Calculated properties

At the r²SCAN+rVV10 level, barium oxide (BaO) (P6_3/mmc) shows a Ba c-axis RMS displacement at 298 K of 0.095 angstrom, a Ba RMS displacement ⊥ c at 298 K of 0.118 angstrom, an O c-axis RMS displacement at 298 K of 0.119 angstrom and an O RMS displacement ⊥ c at 298 K of 0.137 angstrom. At the r²SCAN+SOC level, electrons in CaBi2SnO6 (R3) shows a maximum power factor divided by relaxation time at 300 K of 11 ×10¹⁰ W/(m K² s), a maximum power factor divided by relaxation time at 600 K of 19 ×10¹⁰ W/(m K² s) and a maximum power factor divided by relaxation time at 900 K of 23 ×10¹⁰ W/(m K² s). According to Boltzmann equation in PET-MAD, on a structure that the potential relaxed and DFT didn't, Ba2HgTe3 (Pnma) (temperature: 300) has an average κ_L at 300 K (MLIP, BTE) of 0.56 W/m-K, a lattice thermal conductivity (LTC) along the highest-LTC direction, MLFF-based BTE, 300 K of 0.69 W/m-K, a lattice thermal conductivity along the least conductive direction at 300 K (BTE, machine-learned potential) of 0.43 W/m-K, a κ_ph anisotropy ratio (max/min, 300 K, MLFF + BTE) of 1.61, an average lattice thermal conductivity without isotope scattering at 300 K from the Boltzmann transport equation with a machine-learned interatomic potential of 0.56 W/m-K and an average phonon broadening relative to mode frequency at 300 K from the BTE with a machine-learning force field of 3.98 %. According to r2SCAN meta-GGA, CeMg2TiN4 (Pmn2_1) has an E_above_hull of 65 meV per atom, a cohesive energy of 5.28 eV per atom and a mass density of 4.49 g cm⁻³. According to r²SCAN+rVV10, a (110)-oriented surface of Sr5Al2As6 (Pbam) (top layer half a layer of Sr, then Al, from the bulk band edges) has a conduction band minimum below the vacuum level of 2.78 eV. At the r2SCAN meta-GGA level, ZrNbGe (P4/nmm) shows a lightness in the CIE L*a*b* color space of 76, a redness (a*) of -1, a CIELAB b* of -2 and a metric chroma C*_ab of 2. At the r²SCAN+rVV10 level, Ru (10-10) (P6_3/mmc) covered by ScGe2 (010) (Cmcm) shows a work of separation W_sep of 4.53 J/m², a shortest nearest-neighbour distance across the interface of 2.39 angstrom and a contact potential V_c of 0.283 eV. According to r2SCAN meta-GGA, SrPtIn (Pnma) has a bulk modulus K of 70 GPa.